Simulation summary

## Ga0.923B0.077P in F-43m, no. 216, disordered solid solution
r2SCAN results
mixing energy: 42.4 meV/atom
interaction parameter: 1.195 eV per shared site
density: 4.10 g/cm³
volume above Vegard's law: -0.1 %

## Mg0.875Cu0.125WO4 in P2/c, no. 13, disordered solid solution
r2SCAN results
mixing energy: 3.2 meV/atom
interaction parameter: 0.176 eV per shared site
net spin moment: 0.00 μB/atom
density: 7.02 g/cm³
volume above Vegard's law: -0.4 %

## ZrFe0.5Co0.5Si in Pnma, no. 62, disordered solid solution
r2SCAN results
mixing energy: 30.1 meV/atom
interaction parameter: 0.361 eV per shared site
net spin moment: 0.47 μB/atom
density: 6.48 g/cm³
volume above Vegard's law: -0.1 %

## In0.867Bi0.133N in P63mc, random alloy
r2SCAN results
remark: The cell didn't keep the structure that is given, since its atoms moved up to 1.4 Å from their sites, so its values are those of a distorted form
mixing energy: 40.1 meV/atom
interaction parameter: 0.694 eV per shared site
density: 7.29 g/cm³
volume above Vegard's law: -0.6 %

## MnCo0.25Ni0.75Si in Pnma, no. 62, disordered solid solution
r2SCAN results
mixing energy: 8.1 meV/atom
interaction parameter: 0.130 eV per shared site
net spin moment: 1.07 μB/atom
density: 6.57 g/cm³
volume above Vegard's law: -0.3 %

## Bi4Te1.5Se1.5 in R-3m, random alloy
r²SCAN+rVV10 results
remark: HSE06's gap comes out narrower than the semilocal one, so one of them is wrong
mixing energy: 8.9 meV/atom
interaction parameter: 0.083 eV per shared site
density: 8.27 g/cm³
volume above Vegard's law: 0.8 %

## La2MgRh0.25Ti0.75O6 in P21/c, random alloy
r2SCAN results
mixing energy: 0.7 meV/atom
interaction parameter: 0.036 eV per shared site
net spin moment: 0.02 μB/atom
density: 6.24 g/cm³
volume above Vegard's law: 0.0 %

## Mo0.256W0.744S2 in R3m, no. 160, disordered solid solution
r²SCAN+rVV10 results
mixing energy: -1.2 meV/atom
interaction parameter: -0.019 eV per shared site
density: 6.89 g/cm³
volume above Vegard's law: 0.1 %

## Zn0.75Ni0.25O in P6_3mc, no. 186, disordered solid solution
r2SCAN results
mixing energy: 74.8 meV/atom
interaction parameter: 0.798 eV per shared site
density: 5.66 g/cm³
volume above Vegard's law: 5.2 %

## Ti1.167V3.833Te4 in I4/m, no. 87, disordered solid solution
r2SCAN results
remark: The cell didn't keep the structure that is given, since the atoms of one kind of site moved 0.19 Å together and it was strained by 4%, so its values are those of a distorted form
mixing energy: 25.7 meV/atom
interaction parameter: 0.259 eV per shared site
density: 6.31 g/cm³
volume above Vegard's law: 0.3 %

## Pt0.75Pd0.25Te2 in P-3m1, no. 164, disordered solid solution
r²SCAN+rVV10 results
mixing energy: 1.0 meV/atom
interaction parameter: 0.017 eV per shared site
density: 9.52 g/cm³
volume above Vegard's law: 0.1 %

## CdS0.375Te0.625 in P6_3mc, no. 186, disordered solid solution
r²SCAN+rVV10 results
mixing energy: 26.1 meV/atom
interaction parameter: 0.223 eV per shared site
density: 5.53 g/cm³
volume above Vegard's law: -0.5 %